Computed values

## Pd₂Ag₃Au₂ intermetallic (C2/m)
r²SCAN results
EFG Vzz (Pd): 0.45 ×10²¹ V/m²
asymmetry parameter of the electric field gradient at Pd: 0.75
size of the Pd NMR quadrupolar coupling CQ: 7.12 MHz
highest Pd NQR frequency: 1.96 MHz

## SrAg2GeS3Se (P21)
B1WC results
calculated Eg: 1.28 eV

## BiS (Cm)
HSE results
calculated Eg: 0.00 eV

## BaSiO₃ (barium metasilicate) (P2₁2₁2₁), p-type carriers
r2SCAN + SOC results
remark: The holes are so heavy that they may hop rather than move in bands, which the calculation assumes
Seebeck coefficient at 300 K and a carrier concentration of 1e+18 cm⁻³: 761 μV/K
Seebeck coefficient at 300 K and a carrier concentration of 1e+19 cm⁻³: 563 μV/K
Seebeck coefficient at 300 K and a carrier concentration of 1e+20 cm⁻³: 366 μV/K
Seebeck coefficient at 300 K and a carrier concentration of 1e+21 cm⁻³: 178 μV/K